* rhombohedral CsK2InCl6 (R3), -1% biaxial strain in the (0001) plane: hybrid DFT (HSE06) calculated minimum direct energy gap 5.386 eV